r²SCAN with HSE06 band edges predicts that a Va_N center in rhombohedral CaCN2 [R-3m] has an unpaired-electron count n_unp at a net charge of +1 of 0.00, an unpaired-electron count n_unp at a net charge of 0 of 1 and an unpaired-electron count n_unp at a net charge of -1 of 2.
DFT-PBEsol gives a neutral Mg_Zn center in rhombohedral MgScAu4Zn2 [R-3m] (32-atom supercell, elemental reference states) an E_f of -0.5 eV.
DFT (r2SCAN) predicts that the (102) surface of triclinic CeHf3O8 [P-1] (CeHfO6-terminated, with 2 Hf beneath) has a surface energy per unit area of 1.3 J/m².
r²SCAN+U gives triclinic Ag3V2O8 [P-1] a D_calc of 5.28 g/cm^3 and an energy relative to competing phases of 47 meV/atom.
r²SCAN+U gives tetragonal InGeMoO6 [P42nm] a volume per atom of 11 Å^3/atom.
r²SCAN+rVV10 with HSE06 band edges predicts that I on Te's site in BaAl2Te4 [P4/nbm] (remark: further charges may be stable) has an unpaired-electron count n_unp at a net charge of +1 of 0.00 and an unpaired-electron count n_unp at a net charge of 0 of 1.
r²SCAN+rVV10 gives monoclinic La6SnAs2Te3 [C2/m] a La–As nearest-neighbor distance of 3.05 Å, a La–Sn nearest-neighbor distance of 3.16 Å and a La–Te nearest-neighbor distance of 3.24 Å.
HSE06+SOC gives free holes in monoclinic Cs2SiSe4 [C2/m] a Seebeck coefficient at 600 K and a carrier concentration of 1e+18 cm⁻³ of 665 μV K⁻¹, a Seebeck coefficient at 600 K and a carrier concentration of 1e+19 cm⁻³ of 466 μV K⁻¹, a Seebeck coefficient at 600 K and a carrier concentration of 1e+20 cm⁻³ of 268 μV K⁻¹ and a Seebeck coefficient at 600 K and a carrier concentration of 1e+21 cm⁻³ of 75 μV K⁻¹.
DFT (r2SCAN) gives orthorhombic Pb3O4 [Pbam] a ΔE_hull of 35 meV/atom, an energy of cohesion of 3.96 eV per atom, a D_calc of 9.55 g/cm^3 and a formation energy per atom including spin-orbit coupling of -1.019 eV per atom. Experiment gives Pb3O4 (P42/mbc) a formation enthalpy of -718.4 kJ/mol (298.15 K). Experiment gives Pb3O4 (minium, P42/mbc) a density of 9100 kg/m³. Experiment gives Pb3O4 (tetragonal, P42/mbc) a cohesive energy of 3.3927 eV per atom (0 K).
DFT (r2SCAN) predicts that tetragonal Y2RuRh3Si4 [P-4m2] has an average net Bader charge per Y atom of 1.78 e, an average net Bader charge per Ru atom of -1.12 e, an average net Bader charge per Rh atom of -1.13 e and an average net Bader charge per Si atom of 0.24 e.
DFT-PBEsol gives Ti6NbMoCu4 [Pmmm] (1 + 1 superlattice) a D_calc of 6.874 g/cm^3, a mean nearest-neighbour (NN) spacing of 2.647 Å, a lattice parameter along the a axis of 3.125 Å, a unit cell dimension b of 6.375 Å, a lattice parameter c of 8.854 Å and an average nearest-neighbor distance around Mo (CN = 14) of 2.855 Å.
DFT (r2SCAN) gives cubic Co5FeS8 [F-43m] a F_vib(50 K) of 50 meV/atom, a F_vib(100 K) of 49 meV/atom, a F_vib(200 K) of 39 meV/atom, a F_vib(298 K) of 20 meV/atom, a F_vib(600 K) of -76 meV/atom and a F_vib(1000 K) of -263 meV/atom.
hybrid DFT (HSE06) gives tetragonal Cu2BeGeSe4 [I-42m] a theoretical minimum direct band gap of 0.78 eV.
DFT (r2SCAN) predicts that tetragonal Ru2AuGa3 [P4/mmm] (remark: metallic, and in good metals electrons carry most of the heat) has a Pugh ratio (K/G) of 3.21, a longitudinal speed of sound of 4.66 km s⁻¹, a transverse sound velocity of 2.19 km s⁻¹, a mean sound velocity vm of 2.46 km s⁻¹, a Debye temperature θD of 301 K and a minimum lattice thermal conductivity of 0.85 W m-1 K-1.
r²SCAN+rVV10 gives Fm-3m Ir(110) on F-43m LiZnN(110) (remark: this method failed a lab check: work of separation) a work per unit area to separate the interface into two free surfaces of 2.96 J/m².
r²SCAN+rVV10 predicts that monoclinic KLiTlBr3 [P21/m] has a ΔE_hull of 46 meV/atom, an energy of cohesion of 3.07 eV per atom, a D_calc of 4.01 g/cm^3 and a formation energy per atom including spin-orbit coupling of -1.481 eV per atom.